Formula	Symmetry	Functional	Remark	Total magnetic moment [μB per formula unit]
MnPd₇	R-3m, rhombohedral	WC	-	0.00
CaLa₉Sn₂	P4/mmm, tetragonal	DFT-r2SCAN	-	0.00
YBiCoS₅	P1, triclinic	r2SCAN+rVV10	the magnetic order is undecided	1.00
Y3FeGa5	P-62m	DFT-r2SCAN	another spin order may be lower	2.05
Sn2VSe5S	Cm	DFT (LDA)	another spin order may be lower	0.83
Zr₅TaC₆	P-3m1, trigonal	DFT-r2SCAN	-	0.00
CdBrCl	P3m1	r2SCAN+rVV10	-	0.00
Co₂AlGe	P4/mmm, tetragonal	GAM	-	1.27